Calculated properties

Q: What does DFT-HSE06 give for C12H8CdN2O3S2 (P-1)?
A: The calculated lowest direct bandgap is 3.50 eV and the calculated band gap including spin-orbit coupling is 3.35 eV.

Q: What does r2SCAN+rVV10 give for AgCd3Cl8 (C2/m, no. 12)?
A: The calculated lowest direct bandgap is 0.19 eV.

Task: estimate the DFT-HSE06 result for Y3Au3BiSb3 (R3c, no. 161).
Answer: calculated lowest direct bandgap 1.10 eV

Q: What does DFT-HSE06 give for Al2Si2O7 (P21/c, no. 14)?
A: The calculated lowest direct bandgap is 7.16 eV.

Q: What does DFT-HSE06 give for KIBr4 (I4/mcm, no. 140)?
A: The calculated lowest direct bandgap is 2.63 eV, the calculated band gap including spin-orbit coupling is 2.33 eV and the calculated smallest direct gap including spin–orbit coupling (SOC) is 2.37 eV.

Q: What does DFT-r2SCAN give for RbK3O(NO2)2 (Immm, no. 71)?
A: The calculated lowest direct bandgap is 0.11 eV.

Task: estimate the DFT-HSE06 result for Rb2MnFeCl6 (Immm, no. 71).
Answer: calculated lowest direct bandgap 3.59 eV

Task: estimate the DFT-HSE06 result for Er2CO (R-3m, no. 166) (remark: 4f levels left out).
Answer: calculated lowest direct bandgap 0.55 eV